Computed values

Ni3Sn4(001)/Co2MnGa(100) interface by r2SCAN+rVV10 -> work of separation 3.87 J/m², shortest distance across 2.38 Å, contact potential 0.04 eV
Cr2S3 [R-3c] by r2SCAN shifted to the HSE06 gap -> theoretical onset above band gap 0.33 eV, onset of direct absorption at 10 per μm 2.03 eV, direct absorption at 589 nm 19 per μm, efficiency of an ideal solar cell 0.5 μm thick by direct absorption 21.6 %
ZnIr2TiLa [I-4m2] by DFT-r2SCAN -> mean interband ε2 from 800 to 2500 nm 40
PaLiKSe3 [Cmcm] by r2SCAN+rVV10 shifted to the HSE06 gap -> theoretical onset above band gap 0.24 eV, onset of direct absorption at 10 per μm 4.46 eV, direct absorption at 589 nm 0.00 per μm, efficiency of an ideal solar cell 0.5 μm thick by direct absorption 9.5 %
beta-TeO2 by r2SCAN+rVV10 -> percent change of axes for 1 percent of volume (a) 0.61, percent change of axes for 1 percent of volume (b) 0.02, percent change of axes for 1 percent of volume (c) 0.37
La4N2Te3 [Pnma] by r2SCAN and r2SCAN+rVV10 -> static permittivity 19.8
GaPdRhBa2 [P4/nmm] by vdW-DF-cx -> density of states within about 0.4 eV of the Fermi level 0.461 states/eV per atom
PtTi2Zr [Ama2] by DFT-PBEsol -> density of states within about 0.2 eV of the Fermi level 1.242 states/eV per atom
WMoCr [P3m1], (11-20) surface, 4.3 Å film by DFT-r2SCAN (remark: doubtful) -> density of states within about 0.2 eV of the Fermi level 1.163 states/eV per atom
Ir8Fe [I4/mmm] by DFT-r2SCAN -> states at the Fermi level 0.87 per eV per atom
C10H10N5O6V [P-1] by r2SCAN+rVV10 shifted to the HSE06 gap -> onset of direct absorption at 1 per μm 4.14 eV, theoretical onset above band gap 0.16 eV, onset of direct absorption at 10 per μm 5.03 eV, direct absorption at 589 nm 0.00 per μm, efficiency of an ideal solar cell 0.5 μm thick by direct absorption 0.0 %
Ir3Sr2Sb4 [Fmmm] by DFT-r2SCAN -> nearest neighbours (Ir–Sb) 2.63 Å, nearest neighbours (Sr–Sb) 3.44 Å
AlLaSeS [Pm], (001) biaxial strain, ε = -0.8% by DFT-r2SCAN -> lowest optical phonon at the zone centre (negative if imaginary) 122.4 cm⁻¹
FeMoVTa [F-43m] by DFT-r2SCAN -> mean Bader basin volume (Ta) 15.3 Å³, mean Bader basin volume (V) 10.8 Å³, mean Bader basin volume (Mo) 18.1 Å³, mean Bader basin volume (Fe) 14.2 Å³
ordered GaTe0.375Se0.625 [Cm], free-standing 2D crystal, 1-layer slab by HSE06+D3 -> cleavage energy 0.19 J/m2
PdFe15 [Pm-3m] by DFT-r2SCAN -> states at the Fermi level 0.66 per eV per atom
TlTaP2O8 [C2/m] by DFT-r2SCAN -> distance to the next valence band 0.16 eV
Cr(SeO3)F [P-1] by r2SCAN+U -> energy above hull 0.0 meV/atom, density 4.47 g/cm³
α-Al2O3 [R-3c], Cl on O's site next to a vacancy of O by DFT-r2SCAN (remark: the host may rearrange around Cl_O–v_O(-1); the host may rearrange around Cl_O–v_O(-2); a lower state of Cl_O–v_O(-2) may be missing) -> transition level above valence band (-1/-2) 7.15 eV
Rb2LiNbS4 [Fddd] by r2SCAN+rVV10 -> energy above hull 28 meV/atom, cohesive energy 4.21 eV/atom, density 2.91 g/cm³
GaFeNbLi [F-43m] by DFT-r2SCAN -> bulk modulus 126 GPa
Rh5Co2Fe13 [I4/mmm] by DFT-r2SCAN -> largest atomic moment 3.20 μB, magnetisation 2.17 T, size of the spin polarisation at Fermi level 17 %, lead of parallel spins over the best other order 88 meV per magnetic atom
LiNbO3-type ZnGeO3, zinc-site indium (In_Zn), 1 out of 8 by optB86b-vdW (remark: doubtful: it includes the strain energy of another functional's geometry) -> substitution energy 1.05 eV
Ru7Ti4Ge6 [Im-3m] by DFT-r2SCAN -> volume 14.8 Å³/atom
La3Pt3Zn [Cmcm] by DFT-r2SCAN -> width of hyperbolic range 0.00 eV, mean interband ε2 from 800 to 2500 nm 40
MgPb2SSe2 [Imm2], (010) surface, 5.9 Å film by DFT-r2SCAN -> surface electron affinity 3.04 eV
Ca3MgO4 [Cmmm], interstitial H by r2SCAN with HSE06 band edges -> transition level above valence band (+1/-1) 3.73 eV, transition level below conduction band (+1/-1) 1.89 eV
Cs3La2ScS6 [Cm] by DFT-PBEsol -> shear modulus (Hill average) 20.78 GPa, Young's modulus (Hill average) 53.42 GPa, highest zone-centre vibration of the computed cell 257.4 cm⁻¹, energy of mixing from CsScS2 and CsLaS2 in the R3m structure 20.12 meV/atom, Poisson's ratio (Hill average) 0.285, longitudinal speed of sound in a polycrystal 4.003 km/s
Pd8Nb [I4/mmm] by DFT-r2SCAN -> plasma energy (a) 5.0 eV, plasma energy (c) 4.5 eV
tetragonal InTlSe2 by BLYP -> energy of formation -0.55 eV/atom
BeZn3S4 [P-43m] by DFT-r2SCAN -> theoretical least direct gap 3.39 eV
Cu5Pt2Co [I4/mmm], in the CoPt2Ni5 lattice by DFT-r2SCAN (remark: doubtful) -> spin polarisation near the Fermi level -12.56 %